Simulation summary

[HSE] zirconia [Pca2_1], chromium substituting for zirconium: emission width at 300 K (electron capture at charge 0) = 0.80 eV
[HSE] MgCu2VTe4 [I-42m]: net magnetic moment = 0.13 μB/atom
[r2SCAN+rVV10 shifted to the HSE06 gap] RbK3Ag2Bi2 [Pm]: calculated onset above band gap = 0.47 eV, onset of direct absorption at 10 per μm = 2.11 eV, direct absorption at 589 nm = 9.5 per μm, efficiency of an ideal solar cell 0.5 μm thick by direct absorption = 18.8 %
[r2SCAN+D3(BJ)] AlB3N4 [P-4m2], +3.6% biaxial strain parallel to (001): calculated smallest direct gap = 3.595 eV
[strained cells' levels (r2SCAN, without spin-orbit coupling)] MgCd2Se3 [Imm2]: electrons' deformation potential = 3.6 eV
[r²SCAN] LiTaO3 [R3c], Cu migration by the interstitial mechanism, rhombohedral, charge +2, unpaired electrons: 1: migration barrier (within the (0 0 1) plane) = 1.03 eV, upper bound on the migration barrier (in all three dimensions) = 1.75 eV
[r2SCAN + spin-orbit coupling] Tl2SiSe3 [P-1]: undoped conductivity over relaxation time (900 K) = 0.00042 ×10¹⁸ per Ω m s
[HSE] PdNb2Se6 [C2/m]: density of states within about 0.2 eV of the Fermi level = 0.128 states/eV per atom
[N12] Zr4NbC4 [I4/m], titanium substituting for zirconium, site fraction 1/16: density of states within about 0.4 eV of the Fermi level = 0.417 states/eV per atom
[r2SCAN+rVV10] Li3PO4(010) with an Ir(001) overlayer (remark: this method failed a lab check: a work of adhesion's change between two substrates): work of separation = 1.04 J/m², work of adhesion (at most twice the metal's surface energy) = 1.04 J/m², contact angle = 135 degrees
[r²SCAN] Ca4Mg4Fe3H22 [P-43m]: largest Pockels coefficient = 2.27 pm/V, largest n3r = 20.6 pm/V, largest n3r over the permittivity along the field = 1.43 pm/V, refractive index = 2.086
[r2SCAN+rVV10 with HSE06 band edges] ZrC(100)/1L SnS junction (remark: the sheet didn't stay whole; this method failed a lab check: a barrier's change between two contacts, against spectra): electron barrier = 1.215 eV, hole barrier = 0.923 eV
[r2SCAN+rVV10] PaZrBr5 [P21/m]: formation energy = -1.50 eV/atom
[r²SCAN] Y3Al3Ta2O14 [C2]: mean electron effective mass = 1.83 m_e
[HSE] ZrW2N3 [Cm]: density of states within about 0.2 eV of the Fermi level = 0.257 states/eV per atom
[r²SCAN] Pd7InBi2Te2 [I4/mmm]: interband ε2 (3 eV) = 8.9, interband ε2 (5 eV) = 4.9